Crystal	Space group	Functional	Result
CsLi4Cl5	P2/m	PBE	conventional cell volume 217.3 Å³; number of atoms in the cell 10
Cd2SnGeP4	I-4	r2SCAN	cell volume (16 atoms) 383.5 Å³
α-NiS	P63/mmc	PBEsol	unit cell volume (Z = 2) 51.00 Å³
Au₂Zr	I4/mmm	PET-OMat-S (machine-learned potential)	conventional cell volume (6 atoms) 114.3 Å³
CsAg3Se2	C2/m	HSE06	conventional cell volume (Z = 4) 647.9 Å³
CsCl-type CsH	Pm3̄m	r2SCAN	cell volume (2 atoms) 55.50 Å³; volume per atom 27.75 Å³
Sb₂SiZn	R3m	MACE-MPA-0 (machine-learned potential)	unit cell volume (hexagonal axes) 344.5 Å³; number of formula units Z 3
Ti4Zn5Al2	P2/m	r2SCAN	cell volume V 171.9 Å³; number of atoms in the cell 11